When Pb2MnF6 (Imm2) is calculated with r2SCAN+U, the maximum magnetic moment on an individual atom is 4.17 Bohr magnetons, the magnetization is 0.00 T and the energy of the lowest non-ferromagnetic order relative to the ferromagnetic state is -22.1 meV per magnetic atom.

When BFeO₄Pb (Pnma) is calculated with r²SCAN, the maximum magnetic moment on an individual atom is 3.83 Bohr magnetons, the magnetization is 0.00 T and the energy of the lowest non-ferromagnetic order relative to the ferromagnetic state is -76 meV per magnetic atom.

When BCeNi₄ (P6/mmm) is calculated with r²SCAN (remark: the magnetic order is undecided), the maximum magnetic moment on an individual atom is 0.16 Bohr magnetons, the magnetization is 0.02 T, the absolute spin polarisation at the Fermi level is 8 % and the energy of the lowest non-ferromagnetic order relative to the ferromagnetic state is 0.0 meV per magnetic atom.

We ran r²SCAN on AlMn₂Mo (Fm-3m) and found that its maximum magnetic moment on an individual atom is 3.39 Bohr magnetons, its magnetization is 1.07 T, its absolute spin polarisation at the Fermi level is 15 % and its energy of the lowest non-ferromagnetic order relative to the ferromagnetic state is 108 meV per magnetic atom.

When Ag₂F₈Na₅ (Cmmm) is calculated with r²SCAN (remark: the magnetic order is undecided), the maximum magnetic moment on an individual atom is 0.38 Bohr magnetons, the magnetization is 0.06 T, the absolute spin polarisation at the Fermi level is 89 % and the energy of the lowest non-ferromagnetic order relative to the ferromagnetic state is 0.1 meV per magnetic atom.

When CoO₃V (Pna2₁) is calculated with r²SCAN (remark: the magnetic order is undecided), the maximum magnetic moment on an individual atom is 2.53 Bohr magnetons.

When AgRbS₃U (Cmcm) is calculated with r²SCAN, the maximum magnetic moment on an individual atom is 1.95 Bohr magnetons and the magnetization is 0.15 T.

When Nb₂SnTi (P4₂/mmc) is calculated with GGA-PBE, the maximum magnetic moment on an individual atom is 0.12 Bohr magnetons, the magnetization is 0.04 T, the absolute spin polarisation at the Fermi level is 4 % and the energy of the lowest non-ferromagnetic order relative to the ferromagnetic state is 1 meV per magnetic atom.

When F₄MoTl (C2/c) is calculated with r2SCAN+U, the maximum magnetic moment on an individual atom is 1.71 Bohr magnetons, the magnetization is 0.00 T and the energy of the lowest non-ferromagnetic order relative to the ferromagnetic state is -4 meV per magnetic atom.

When CoCs₂O₄Si (Cmc2₁) is calculated with r2SCAN+U, the maximum magnetic moment on an individual atom is 2.47 Bohr magnetons, the magnetization is 0.00 T and the energy of the lowest non-ferromagnetic order relative to the ferromagnetic state is -2 meV per magnetic atom.

We ran r2SCAN+U on Fe₆Na₃O₁₀ (C2/c) and found that its maximum magnetic moment on an individual atom is 4.00 Bohr magnetons, its magnetization is 1.19 T and its energy of the lowest non-ferromagnetic order relative to the ferromagnetic state is -26 meV per magnetic atom.

We ran r2SCAN+U on CrReO4F2 (P1) and found that its maximum magnetic moment on an individual atom is 2.31 Bohr magnetons, its magnetization is 0.00 T and its energy of the lowest non-ferromagnetic order relative to the ferromagnetic state is -15 meV per magnetic atom.